DFT results

Formula & Space group & System & Method & Result \\
\hline
CaLaCrMoO6 & Pc & - & r2SCAN+U shifted to the HSE06 gap & long-wavelength refractive index 2.35; ε_∞ 5.53; refractive index at 589 nm 1.90; long-wavelength Δn 0.091; birefringence at 589 nm 0.329; lowest photon energy with direct absorption coefficient α_dir ≥ 1 μm⁻¹ 1.76 eV \\
BaRhPt2Ga4 & R-3m & - & DFT-r2SCAN & ρ × λ (worst axis) 34.6 ×10⁻¹⁶ Ω m² \\
SiAs & Cmc21, #36 & - & r2SCAN+rVV10 & bulk/shear modulus ratio 1.48; longitudinal sound velocity 4.13 km/s; sound velocity v_T (shear mode) 2.46 km/s; Debye velocity 2.72 km/s; Debye temperature T_D 285 K; amorphous limit of the lattice thermal conductivity 0.62 W/(m K) \\
Nb2NiAl3 & R-3m, #166 & - & DFT-HSE06 & electronic density of states near the Fermi level (within about 0.4 eV) 0.432 states/eV per atom; maximum zone-centre vibrational frequency of the computational cell 537.4 cm⁻¹ \\
FeSe2(010) [Pnnm]/CuI(11-20) [P63mc] junction & - & - & r2SCAN+rVV10 & work of separation (WoS) 0.359 J m-2; minimum distance across the interface d_min 2.32 Å; potential step due to the interface dipole 0.416 eV \\
Sr2CuF7 & C2/c, #15 & - & DFT-r2SCAN & net magnetic moment μ 0.0 μB/atom \\
SrLaAgSe3 & Pnma, #62 & - & r2SCAN+rVV10 & convex hull distance ΔE_hull 16 meV per atom; crystal binding energy relative to isolated atoms 4.71 eV atom⁻¹; crystal density 5.79 g/cm3 \\
ScWN3 & R3c, #161 & magnesium substitutional on scandium (Mg(Sc)) & r2SCAN with HSE06 band edges & (-/3+) CTL above the VBM 1.03 eV; (-/3+) CTL below the CBM 1.41 eV \\